At the r2SCAN shifted to the HSE06 gap+SOC level, PbHS (P21/c) shows a refractive index at 589 nm (perpendicular to the bc plane) of 2.60, a refractive index at 589 nm (along b) of 4.06 and a refractive index at 589 nm (along c) of 4.13.

According to r2SCAN+U shifted to the HSE06 gap, Y2MgNiO6 (P21/c) has a refractive index at 589 nm (at 53° from c) of 2.45, a refractive index at 589 nm (at 18° from a) of 2.48 and a refractive index at 589 nm (along b) of 2.50.

At the r2SCAN+rVV10 shifted to the HSE06 gap level, MnTiS4 (C2/m) shows a refractive index at 589 nm (along b) of 3.69, a refractive index at 589 nm (at 31° from c) of 3.57 and a refractive index at 589 nm (at 57° from a) of 3.95.

At the r2SCAN+rVV10 shifted to the HSE06 gap level, palladium dioxide (PdO2) (Cmce) shows a refractive index at 589 nm (along a) of 3.49, a refractive index at 589 nm (along b) of 3.35 and a refractive index at 589 nm (along c) of 2.66.

At the r2SCAN+rVV10 shifted to the HSE06 gap level, C18H12Dy2O14 (P-1) shows a refractive index at 589 nm (at 28° from b) of 1.67, a refractive index at 589 nm (at 24° from a) of 1.72 and a refractive index at 589 nm (at 42° from c) of 1.90.

According to r2SCAN+rVV10 shifted to the HSE06 gap, Pb5SrS6 (C2/m) has a refractive index at 589 nm (at 35° from a) of 4.00, a refractive index at 589 nm (along b) of 4.01 and a refractive index at 589 nm (at 16° from c) of 4.10.

At the r2SCAN shifted to the HSE06 gap level, TiBi2O5 (Cmcm) shows a refractive index at 589 nm (along a) of 2.39, a refractive index at 589 nm (along b) of 2.35 and a refractive index at 589 nm (along c) of 2.59.

According to r2SCAN shifted to the HSE06 gap, LaAs5 (P21/m) has a refractive index at 589 nm (at 47° from c) of 3.58, a refractive index at 589 nm (along b) of 4.05 and a refractive index at 589 nm (at 32° from a) of 4.55.

According to r2SCAN+rVV10 shifted to the HSE06 gap, Bi2ZnK3Cs (P63/mmc) has a refractive index at 589 nm (across c) of 2.84 and a refractive index at 589 nm (along c) of 4.19.

At the r2SCAN+U shifted to the HSE06 gap level, FeZnMg30O32 (P4/mmm) shows a refractive index at 589 nm (across c) of 1.75 and a refractive index at 589 nm (along c) of 1.76.

At the r2SCAN shifted to the HSE06 gap level, UCr3Na4O14 (P-1) shows a refractive index at 589 nm (at 37° from a) of 2.00, a refractive index at 589 nm (at 52° from b) of 2.03 and a refractive index at 589 nm (at 52° from c) of 2.04.

At the r2SCAN+U shifted to the HSE06 gap level, Cr2FeBi3O12 (C2/c) shows a refractive index at 589 nm (along b) of 2.51, a refractive index at 589 nm (at 34° from a) of 2.67 and a refractive index at 589 nm (at 50° from c) of 2.70.

According to r2SCAN+rVV10 shifted to the HSE06 gap, VSeI (I-4m2) has a refractive index at 589 nm (across c) of 3.15 and a refractive index at 589 nm (along c) of 2.84.

At the r2SCAN+rVV10 shifted to the HSE06 gap level, TiC2N6H12F6 (C2/m) shows a refractive index at 589 nm (perpendicular to the ab plane) of 1.46, a refractive index at 589 nm (along a) of 1.60 and a refractive index at 589 nm (along b) of 1.60.

At the r2SCAN+U shifted to the HSE06 gap level, HfCoLi4O6 (C2) shows a refractive index at 589 nm (perpendicular to the ab plane) of 2.21, a refractive index at 589 nm (at 40° from b) of 2.34 and a refractive index at 589 nm (at 40° from a) of 2.34.

At the r2SCAN+U+rVV10 shifted to the HSE06 gap level, Pb2FeO2BrCl (Cm) shows a refractive index at 589 nm (nearly perpendicular to the ab plane) of 2.27, a refractive index at 589 nm (along b) of 2.33 and a refractive index at 589 nm (at 4° from a) of 2.37.

According to r2SCAN+U+rVV10 shifted to the HSE06 gap, Fe2CeCl8 (C2/m) has a refractive index at 589 nm (at 15° from c) of 1.83, a refractive index at 589 nm (along b) of 1.92 and a refractive index at 589 nm (at 19° from a) of 1.97.

At the r2SCAN+U+rVV10 shifted to the HSE06 gap level, NiMgCs2Cl6 (P-3m1) shows a refractive index at 589 nm (across c) of 1.74 and a refractive index at 589 nm (along c) of 1.75.

According to r2SCAN shifted to the HSE06 gap, Np4Sc4O11 (Pm) has a refractive index at 589 nm (at 21° from c) of 2.58, a refractive index at 589 nm (at 23° from a) of 2.58 and a refractive index at 589 nm (nearly perpendicular to the ac plane) of 2.99.

At the r2SCAN shifted to the HSE06 gap level, RbH5 (C2/m) shows a refractive index at 589 nm (along b) of 1.61, a refractive index at 589 nm (at 63° from a) of 1.61 and a refractive index at 589 nm (at 26° from c) of 1.98.

According to r2SCAN shifted to the HSE06 gap+SOC, FrH2I (Pmmn) has a refractive index at 589 nm (along a) of 1.74, a refractive index at 589 nm (along b) of 1.79 and a refractive index at 589 nm (along c) of 1.76.

At the r2SCAN+rVV10 shifted to the HSE06 gap level, C15H14O4S (P-1) shows a refractive index at 589 nm (nearly perpendicular to the bc plane) of 1.72, a refractive index at 589 nm (at 9° from c) of 1.80 and a refractive index at 589 nm (nearly perpendicular to the ac plane) of 1.96.

According to r2SCAN shifted to the HSE06 gap, TiCr2Na2S6 (C2/m) has a refractive index at 589 nm (perpendicular to the ab plane) of 2.66, a refractive index at 589 nm (along b) of 4.23 and a refractive index at 589 nm (along a) of 4.84.

According to r2SCAN shifted to the HSE06 gap, IrCuAcO5 (P-1) has a refractive index at 589 nm (at 27° from a) of 2.46, a refractive index at 589 nm (nearly perpendicular to the ac plane) of 3.16 and a refractive index at 589 nm (at 31° from c) of 3.70.